Computed values

Within PBEsol, PbB2HfO6 (R-3, No. 148) is found to have a conventional cell volume (hexagonal axes, Z = 3) of 366.0 Å³ and a volume per atom of 12.20 Å³.
CdSeF6 (R-3, No. 148) was studied in r2SCAN, where its conventional cell volume (hexagonal axes, Z = 3) equals 348.2 Å³.